[r2SCAN+U+rVV10] trigonal RbMgMoCl6 (P312, #149): field gradient Vzz (Rb) = -3.75 ×10²¹ V/m², field gradient's asymmetry (Rb) = 0.00, quadrupole coupling size (Rb) = 12.1 MHz, highest NQR line (Rb) = 6.05 MHz, field gradient Vzz (Mg) = 0.095 ×10²¹ V/m², field gradient's asymmetry (Mg) = 0.00
[r2SCAN+rVV10] triclinic C20H28Br2N8 (P-1, #2): field gradient Vzz (Br) = 69.4 ×10²¹ V/m², field gradient's asymmetry (Br) = 0.06, quadrupole coupling size (Br) = 518 MHz, highest NQR line (Br) = 259 MHz
[r²SCAN] tetragonal BaRhN (P4_2/mmc, #131): field gradient Vzz (N) = -4.82 ×10²¹ V/m², field gradient's asymmetry (N) = 0.00, quadrupole coupling size (N) = 2.38 MHz, highest NQR line (N) = 1.79 MHz
[r²SCAN] tetragonal Mn3Pt12Al (P4/mmm, #123): field gradient Vzz (Al) = -0.20 ×10²¹ V/m², field gradient's asymmetry (Al) = 0.00, quadrupole coupling size (Al) = 0.723 MHz, highest NQR line (Al) = 0.217 MHz